AgCu2Ir [#10]; LDA; average volume per atom 13.1 Å3/atom
ordered W0.5Mo0.5Se2 [#187], electrons as charge carriers; HSE06+SOC; S at carrier concentration 1e+18 cm⁻³ and T = 300 K -511 μV K⁻¹; S at carrier concentration 1e+19 cm⁻³ and T = 300 K -318 μV K⁻¹; S at carrier concentration 1e+20 cm⁻³ and T = 300 K -156 μV K⁻¹; S at carrier concentration 1e+21 cm⁻³ and T = 300 K -68 μV K⁻¹
F6Mg2Zn [#58], temperature: 600 K; r²SCAN; cubic-to-harmonic force ratio in percent at classical thermal displacements 29; four-phonon percentage of the total scattering rate of heat-carrying phonons 12; coherences' conductivity κ_C as a percentage of total lattice thermal conductivity 23
In3La4 [#139]; r²SCAN; crystal density 6.60 g/cc; energy relative to the most stable decomposition products 49 meV atom⁻¹; cohesive energy (E_coh) 3.82 eV atom⁻¹; DOS at the Fermi level 0.56 per eV per atom
K8(H6TeO6)(P8O24)·2H2O [#2]; r²SCAN; bulk modulus divided by modulus of rigidity 2.54; longitudinal acoustic velocity 4.16 km/s; sound velocity v_T (shear mode) 2.11 km/s; average sound velocity 2.37 km/s; Θ_D 297 K; minimum lattice thermal conductivity 0.83 W m⁻¹ K⁻¹
NiRhTi6 [#139]; r²SCAN (remark: metallic, and in good metals electrons carry most of the heat); bulk modulus divided by modulus of rigidity 2.27; longitudinal acoustic velocity 6.15 km/s; sound velocity v_T (shear mode) 3.24 km/s; average sound velocity 3.63 km/s; Θ_D 433 K; minimum lattice thermal conductivity 1.1 W m⁻¹ K⁻¹
MgCu9Sb2 [R-3m]; r²SCAN; unscreened intraband plasma energy 4.27 eV; smallest principal Drude plasma energy ħω_p 3.93 eV; energy of the lowest-lying plasmon 13.80 eV; plasmonic figure of merit −ε′/ε″ at 633 nm 0.87; opaque-surface solar absorptance α_sol 27 %; luminous transmittance of a 10 nm thick film 23 %
B14Br2Li10O25 [#196]; r²SCAN; calculated bandgap 6.86 eV
GaGeTe2Y4 [#10]; r2SCAN+rVV10; interband part of Im ε(ω) at a photon energy of 3 eV 9.2; interband part of Im ε(ω) at a photon energy of 5 eV 9.3
Co2CuPdPt4 [#99]; r²SCAN; abs(C_Q) for Cu 2.16 MHz; frequency of the uppermost Cu NQR line 1.08 MHz
Ga4Ir2ScY [#38]; r²SCAN; second-order elastic constant C11 130 GPa; second-order elastic constant C12 121 GPa; second-order elastic constant C13 79.7 GPa; second-order elastic constant C22 217 GPa; second-order elastic constant C23 92.4 GPa; second-order elastic constant C33 189 GPa
Cu2MgPtSc4 [#166]; r²SCAN; plasma energy 3.23 eV; rms electron group velocity at E_F 3.36 ×10⁵ m/s; figure of merit ρ_0λ 16.9 ×10⁻¹⁶ Ω m²; minimum plasma frequency 2.88 eV; Drude plasma energy (maximum over directions) 3.40 eV; ρ × λ (best axis) 15.5 ×10⁻¹⁶ Ω m²
BiCsI6V [#149]; r2SCAN+U+rVV10; number of 5p electrons per cesium atom in filled states 6.0; occupied Cs 5p band centre relative to the VBM -8.13 eV; number of 6s electrons per bismuth atom in filled states 2.0; occupied Bi 6s band centre relative to the VBM -10.64 eV; number of 6p electrons per bismuth atom in filled states 2.3; number of 3d electrons per vanadium atom in filled states 3.7
Mg5Zn [#38], under biaxial strain of +2% in the (100) plane; PBEsol; density of electronic states g(E) within roughly 0.2 eV on either side of the Fermi level 0.351 states/eV per atom; E_strain 4.600 meV atom⁻¹; average in-plane stress (tensile positive) 1.684 GPa
Dy2O7V2 (110) [#227]; r²SCAN; surface energy σ 1.17 J m-2
BiCdIrO6 [#163]; r²SCAN; V_zz(O) -9.75 ×10²¹ V/m²; quadrupole asymmetry parameter for oxygen 0.32; abs(C_Q) for O 6.04 MHz; frequency of the uppermost O NQR line 1.78 MHz
SiGeTe2I2 [P-1]; PET-MAD-S 1.6+D3(BJ) (machine-learned potential); average volume per atom 36.1 Å3/atom
HfSi7 [Fm-3m]; r²SCAN; crystal density 5.275 g/cc; mean nearest-neighbor separation 2.753 Å; a-axis lattice constant 7.788 Å; average distance from the Si site to its 12 nearest neighbors 2.753 Å
Ba3GeS5 [#140]; r2SCAN+rVV10; occupied S 3p band centre relative to the VBM -2.06 eV
BiSbTe3 [#11]; r2SCAN+SOC (remark: The undoped crystal's own electrons and holes change the coefficient by 10 μV/K or more up to 10¹⁸ per cm³ at 300 K, up to 10²⁰ at 600 K and up to 10²⁰ at 900 K, and the second set's often at heavier doping and lower temperature too. Those values, of which some even have their sign reversed, hang on the gap, and on giving electrons and holes the same relaxation time. r2SCAN usually makes a gap too narrow. HSE06 gives these bands a gap of 0.33 eV); Seebeck coefficient S of the undoped material at 300 K along the principal axis of lowest conductivity -80 μV K⁻¹; Seebeck coefficient S of the undoped material at 600 K along the principal axis of lowest conductivity 33 μV K⁻¹; Seebeck coefficient S of the undoped material at 900 K along the principal axis of lowest conductivity 77 μV K⁻¹
CrCu2Se4Si [#31], under biaxial strain of +2.4% in the (100) plane; PBEsol+DMFT; maximum long-time d-shell magnetic moment in the paramagnetic phase 4.492 μB; largest instantaneous d-shell magnetic moment 4.554 μB
BaSrAg2P2 [P-3m1]; HSE06; calculated minimum direct band gap 1.022 eV; hole effective mass (harmonic mean over directions) 0.137 m_0
As2OSSe [#1]; HSE06+D3(BJ); average volume per atom 20.3 Å3/atom
amorphous silicon phosphorus oxide (P/(Si+P) = 0.15); r2SCAN+rVV10 (remark: a learned potential made the glass; the cells have voids); mean Z*_O -1.58 e; mean Z*_P 3.40 e; mean Z*_Si 3.26 e